Calculated properties

formula  space group  system  functional  remark  result
KMgSb  P4/nmm  -  HSE06 hybrid DFT  -  theoretical Eg^dir 1.87 eV; ρ 3.21 g/cm^3
AlBNP  P3m1  -  DFT (PBE)  doubtful  effective mass of electrons 0.27 m_0
VO(AsO4)  P4/n  -  r2SCAN meta-GGA  -  theoretical Eg^dir 2.55 eV
RaPb2F6  Immm  -  HSE06, of the electrons alone, at long wavelengths  -  birefringence 0.002; index of refraction (n) 1.649
BaHf2Se4  P2/m  -  r2SCAN+rVV10  -  ρ 7.04 g/cm^3; energy above the lowest-energy combination of other phases 110 meV atom⁻¹; crystal binding energy relative to isolated atoms 5.44 eV per atom; DOS at the Fermi level 0.41 per eV per atom
fluorite-type CoSi2  Fm-3m  -0.75% uniaxial strain along [001]  DFT (PBEsol)  without LO-TO splitting  top zone-centre optical mode 349 cm^-1
fcc hafnium  -  -  PET-OMAD-S (machine-learned potential)  -  E − E_hcp 61.66 meV atom⁻¹
Ra2LuSbO6  Fm-3m  -  a calculation of effective masses (r2SCAN on HSE06's structure, without spin-orbit coupling)  -  effective hole mass mh* along the direction of smallest mass 2.90 m_0; hole effective mass in the heaviest direction 2.90 m_0; vertical energy spacing from the valence band edge to the next band below 0.00 eV; minimum energy separation to the next conduction band for states near the CBM 1.76 eV; smallest separation ΔE_min to the next band for near-edge hole states 0.00 eV; magnitude of the exchange splitting of the conduction band edge 0.00 eV